Formula; Space group; Theory; Result
YRuO4; P21/c, #14; SevenNet-l3i5 (machine-learned potential); "volume of the conventional unit cell 298.1 Å³; number of atoms in the cell 24"
Ba2SnTiO6; P4mm, #99; SevenNet-l3i5+D3(BJ) (machine-learned potential); volume of the conventional unit cell (10 atoms) 137.6 Å³
Sb4B2O9; P21, #4; HSE06; "cell volume V 706.2 Å³; number of formula units Z 2"
BaLuAuTe3; Cmcm, #63; r2SCAN; "volume of the unit cell (24 atoms) 760.2 Å³; volume per atom 31.67 Å³"
TaNbN2; P-6; PBE; "unit cell volume 138.1 Å³; number of formula units Z 3"
Sb (elemental antimony); R-3m, #166; LDA; cell volume V (hexagonal axes, 12 atoms) 373.5 Å³
Y3C; R-3m, #166; PET-OMat-S (machine-learned potential); volume of the conventional unit cell (hexagonal axes, 12 atoms) 306.2 Å³
HgCu5; P-62m, #189; PBEsol; "volume of the unit cell 76.79 Å³; number of atoms in the cell 6"
CdAl3SnAs5; P1, #1; r2SCAN+rVV10; "unit cell volume 245.9 Å³; number of formula units Z 1"
Ba3Cd2P4; C2/m, #12; r2SCAN; "unit cell volume (Z = 2) 476.2 Å³; volume per atom 26.46 Å³"
MgScIn6; P4/mmm; PET-OMat-S (machine-learned potential); volume of the conventional unit cell (Z = 1) 193.8 Å³
Ag7Cu2; C2/m, #12; HISS; "conventional cell volume 296.8 Å³; number of atoms in the cell 18"
K4Ca2Cd2BiSb3; Fmm2, #42; LDA; "cell volume V (48 atoms) 1557 Å³; volume per atom 32.44 Å³"
CuMg2GaS4; I-42m, #121; r2SCAN+rVV10; cell volume (16 atoms) 326.4 Å³
MgPdAs; F-43m, #216; r2SCAN; "unit-cell volume (12 atoms) 220.0 Å³; volume per atom 18.33 Å³"
MgCd5; P-62m, #189; r2SCAN; "volume of the unit cell 128.4 Å³; number of atoms in the cell 6"
Na2TiCl6 (sodium hexachlorotitanate(IV)); P-31m, #162; r2SCAN+rVV10; unit cell volume (Z = 1) 223.4 Å³
GaTeCl; P21/m, #11; optPBE-vdW; "unit cell volume 189.5 Å³; number of atoms in the cell 6"
Zr3In; Pmmm, #47; r2SCAN; unit cell volume (4 atoms) 90.51 Å³
AgIn; P3m1, #156; PET-MAD-S 1.6 (machine-learned potential); "unit-cell volume 84.75 Å³; number of atoms in the cell 4; volume per atom 21.19 Å³"
Ti2WSi2; P4/mbm, #127; AM05; "cell volume V (Z = 2) 144.5 Å³; volume per atom 14.45 Å³"
Rh5PtB6; R32, #155; MACE-MPA-0 (machine-learned potential); unit cell volume (hexagonal axes, 36 atoms) 371.3 Å³
B2 TiOs; Pm-3m, #221; vdW-DF-cx; "volume of the unit cell 28.82 Å³; number of atoms in the cell 2; volume per atom 14.41 Å³"
TaNbS5; Imma, #74; MACE-MPA-0 (machine-learned potential); "conventional cell volume 699.6 Å³; number of formula units Z 4"
PtSi3; I4mm, #107; r2SCAN; "cell volume 155.3 Å³; number of formula units Z 2"
ScInGeBr6; P312, #149; r2SCAN+rVV10; cell volume V (Z = 1) 293.8 Å³
Zn2PCl; P-4m2; r2SCAN+rVV10; volume of the unit cell (4 atoms) 85.20 Å³
Nd6RuBr10; P-1, #2; r2SCAN+rVV10; volume of the unit cell (Z = 1) 568.3 Å³
MgBe5B4O12; P2/m; PBEsol; "cell volume (22 atoms) 161.0 Å³; volume per atom 7.319 Å³"
W2Rh2CuAl3; P4mm; LDA; "volume of the conventional unit cell 111.9 Å³; number of atoms in the cell 8; volume per atom 13.99 Å³"
GeSiO4; Ima2; PBE; "unit-cell volume 501.9 Å³; number of atoms in the cell 24"
PbMoCl6; C2, #5; r2SCAN+U+rVV10; "volume of the unit cell (16 atoms) 443.8 Å³; volume per atom 27.74 Å³"